First-principles data

Formula; Symmetry; Theory; Remark; Result
Ca3O2; P21/m; r2SCAN meta-GGA; -; total magnetization per formula unit 0.00 Bohr magnetons
Ba2SeS3; P1; r2SCAN+rVV10; -; magnetic moment per formula unit 0.00 μB
ZrTi3Mn3Fe3Si2; P3m1; r2SCAN meta-GGA; -; magnetic moment per formula unit 5.12 μB
NiBi2SiO6; R3; PBE+U; another spin order may be lower; magnetic moment 2.0 μB/formula unit
Rh3Ni; Pm-3m; DFT (PBEsol); doubtful; net magnetic moment 1.92 μB/formula unit
LuNi3Ga2; P6/mmm; r2SCAN meta-GGA; -; net magnetic moment 0.00 μB/formula unit
AlZrMoS5; C2/m; r2SCAN+rVV10; -; total spin moment per formula unit 0.00 μB
Mn2Fe2PdCo; P2/m; r2SCAN meta-GGA; another spin order may be lower; total spin moment 15.47 μB/formula unit